According to r²SCAN, YAgSe<sub>2</sub> [P2<sub>1</sub>2<sub>1</sub>2<sub>1</sub>, #19] (at 300 K) has an a-axis lattice thermal conductivity of 0.92 W/m·K, a κ<sub>lat</sub> (b axis) of 0.79 W/m·K and a lattice part of the thermal conductivity along c of 0.94 W/m·K.
According to r²SCAN+rVV10, MgMnIn<sub>4</sub>Se<sub>8</sub> [R3m, #160] (at 300 K) has an a-axis lattice thermal conductivity of 2.9 W/m·K, a κ<sub>lat</sub> (b axis) of 2.9 W/m·K and a lattice part of the thermal conductivity along c of 3.0 W/m·K.
According to r²SCAN+rVV10, Mg2MnSe3 [Imm2] (at 300 K) has an a-axis lattice thermal conductivity of 15 W/m·K, a κ<sub>lat</sub> (b axis) of 14 W/m·K and a lattice part of the thermal conductivity along c of 14 W/m·K.
According to r²SCAN, AlSbO<sub>4</sub> [I4<sub>1</sub>md, #109] (at 600 K) has an a-axis lattice thermal conductivity of 12 W/m·K, a κ<sub>lat</sub> (b axis) of 12 W/m·K and a lattice part of the thermal conductivity along c of 13 W/m·K.